{"compound": "Cs2TlAs3P4", "space_group": "Cc", "system": "gap: HSE06, wavelength: 589, thickness: 500", "method": "r2SCAN+rVV10", "calculated Kane energy EP of the lowest direct interband transition [eV]": 0.01}